Compound & Symmetry & Case & Method & Remark & Result \\
\hline
monoclinic ZnAg$_2$SiS$_4$ & Pc, no. 7 & negative charge carriers (e⁻) & HSE06 + SOC & - & thermopower at room temperature for a doping level of 1e+18 cm⁻³ -306 uV/K; thermopower at room temperature for a doping level of 1e+19 cm⁻³ -130 uV/K; thermopower at room temperature for a doping level of 1e+20 cm⁻³ -35 uV/K \\
cubic SrVO3 & Pm-3m & - & rMS-RPBEl & - & D(E) averaged from about 0.2 eV below to about 0.2 eV above E$_F$ 0.344 states/eV per atom \\
hexagonal Ti$_3$C$_2$S & P6$_3$/mmc, no. 194 & - & r²SCAN & - & volume-normalized absorption cross section of a small nanosphere in water (400–700 nm) 15 μm²/μm³; volume-normalized absorption cross section of a small nanosphere in water (700–1350 nm) 6.1 μm²/μm³ \\
monoclinic NpAc$_2$K$_3$S$_6$ & C2/m, no. 12 & - & r2SCAN+rVV10 & - & energy above the convex hull 6 meV atom⁻¹; crystal binding energy relative to isolated atoms 4.92 eV/atom; mass density 4.70 g/cm³; spin-orbit-corrected formation energy per atom -2.084 eV/atom \\
rock-salt HfC & Fm-3m, no. 225 & hole transport & r2SCAN + SOC & The undoped crystal's own electrons and holes change the coefficient by 10 μV/K or more up to 10²¹ per cm³ at 300 K, up to 10²¹ at 600 K and up to 10²¹ at 900 K, and the second set's often at heavier doping and lower temperature too. Those values, of which some even have their sign reversed, hang on the overlap, and on giving electrons and holes the same relaxation time. r2SCAN can close a real gap. HSE06 gives these bands no gap & thermopower at 600 K for a doping level of 1e+18 cm⁻³ -19 uV/K; thermopower at 600 K for a doping level of 1e+19 cm⁻³ -19 uV/K; thermopower at 600 K for a doping level of 1e+20 cm⁻³ -19 uV/K; thermopower at 600 K for a doping level of 1e+21 cm⁻³ -11 uV/K \\
triclinic C$_{17}$H$_{17}$ClN$_2$O$_3$ & P-1, no. 2 & - & r2SCAN+rVV10 & - & V$_{zz}$ at the Cl nucleus 37.6 ×10²¹ V/m²; (V$_{xx}$ − V$_{yy}$)/V$_{zz}$ at the Cl site 0.01; abs(C$_Q$) for Cl 74.3 MHz; highest-frequency Cl NQR line 37.1 MHz \\
CdScGaSe2Te2 & C2 & - & MACE-MPA-0 (machine-learned potential) & - & formation energy per atom -0.74 eV/atom \\
tetragonal InAu$_4$Ca$_5$ & P4/mmm, no. 123 & - & PBEsol & - & bulk modulus 53 GPa \\
triclinic RaSi$_7$P$_{10}$ & P1, no. 1 & - & r2SCAN shifted to the HSE06 gap & - & long-wavelength index of refraction 3.12; high-frequency relative permittivity 9.72; real refractive index (589 nm) 3.55; Δn(λ → ∞) 0.067; optical anisotropy Δn (589 nm) 0.118; lowest photon energy with direct absorption coefficient α$_{dir}$ ≥ 1 μm⁻¹ 1.73 eV \\
orthorhombic YLaO$_3$ & Imma, no. 74 & - & r2SCAN + SOC & - & r2SCAN+SOC band gap 4.34 eV \\
monoclinic Rh$_3$Sr$_2$Sb$_2$ & C2/m, no. 12 & - & r²SCAN & - & unscreened Drude plasma energy 3.05 eV; minimum principal-axis bare plasma energy ħω_p,min 1.11 eV; first (lowest) plasmon energy 13.34 eV; solar absorptivity of the opaque material 49 %; T$_{vis}$ of a 10 nm film 33 %; hyperbolic window width 0.53 eV \\
Mg15Si & P-6m2 & - & r²SCAN & metallic, and in good metals electrons carry most of the heat & bulk/shear modulus ratio 2.31; longitudinal speed of sound 5.96 km s⁻¹; v$_t$ 3.12 km s⁻¹; Debye velocity 3.49 km s⁻¹; θ$_D$ 372 K; κ$_{min}$ 0.87 W m-1 K-1 \\
hexagonal Hf(10-10)/tetragonal Ga$_2$Te$_5$(100) interface & - & - & r2SCAN+rVV10 & - & minimum distance across the interface d$_{min}$ 2.76 Å; interface dipole potential step ΔV -1.14 eV \\
monoclinic ordered K$_{0.5}$Li$_{0.5}$VO$_3$ & C2/c, no. 15 & - & r²SCAN & - & effective hole mass along a direction tilted 4° from the normal to the b–c plane 7.5 mₑ; effective mass of holes at 4° to the c-axis 11 mₑ; m$_h$* along b 13 mₑ \\
orthorhombic Zn$_3$Pt$_4$Y$_2$ & Cmce, no. 64 & - & r²SCAN & - & reflectivity at 450 nm 50 %; reflectivity at 550 nm 52 %; reflectivity at 633 nm 53 %; reflectivity at 650 nm 54 % \\
inverse spinel In$_2$MgO$_4$ & Imma, no. 74 & - & r²SCAN & - & formation energy per atom -2.14 eV/atom \\
monoclinic InBiSr$_2$O$_6$ & P2$_1$/c, no. 14 & - & r2SCAN + SOC & - & Seebeck coefficient S of the undoped material in its most conductive direction at 900 K -726 uV/K; zero-doping Seebeck coefficient at 900 K in the third most conductive principal direction -686 uV/K \\
zircon-type CaCrO$_4$(100)/trigonal CaZn$_2$P$_2$(0001) interface & - & - & r2SCAN+rVV10 & - & work of separation (WoS) 0.53 J/m²; minimum distance across the interface d$_{min}$ 2.04 Å; interface dipole potential step ΔV 0.63 eV \\
rhombohedral Pd$_2$Rh$_7$La$_3$ & R-3m, no. 166 & - & r²SCAN & - & unscreened Drude plasma energy 3.29 eV; minimum principal-axis bare plasma energy ħω_p,min 2.67 eV; first (lowest) plasmon energy 10.26 eV; plasmonic quality factor −ε$_1$/ε$_2$ at 633 nm 0.28; solar absorptivity of the opaque material 36 %; T$_{vis}$ of a 10 nm film 20 % \\
triclinic C$_{22}$H$_{18}$CoN$_2$O$_{10}$ & P-1, no. 2 & - & r2SCAN+rVV10 & - & band gap pressure coefficient -124 meV/GPa; calculated bandgap volume deformation potential α$_V$ 2.49 eV; calculated volume deformation potential of the minimum direct band gap 2.77 eV; volume scaling exponent of the magnetic moment 0.04; bulk modulus under hydrostatic loading 20.1 GPa \\
monoclinic FeCa$_2$N$_2$ & C2/m, no. 12 & - & PBEsol & not the ground state & formation energy per atom -0.82 eV/atom \\
tetragonal BeZnS$_2$ & I-42d, no. 122 & temperature: 300, grain: 250 & r²SCAN & - & phonon thermal conductivity along the c axis at room temperature from r2SCAN Boltzmann transport calculations 21.01 W m-1 K-1 \\
orthorhombic GaMn$_3$N & Cmcm, no. 63 & - & r²SCAN & - & mass density 6.72 g/cm³; energy relative to the most stable decomposition products -14 meV atom⁻¹; crystal binding energy relative to isolated atoms 3.87 eV/atom; D(E$_F$) 0.29 per eV per atom \\
rhombohedral ordered Mg$_{0.5}$Cd$_{0.5}$Se$_{0.5}$S$_{0.5}$ & R3m, no. 160 & negative charge carriers (e⁻) & HSE06 + SOC & - & thermopower at 900 K for a doping level of 1e+18 cm⁻³ -424 uV/K; thermopower at 900 K for a doping level of 1e+19 cm⁻³ -232 uV/K; thermopower at 900 K for a doping level of 1e+20 cm⁻³ -84 uV/K \\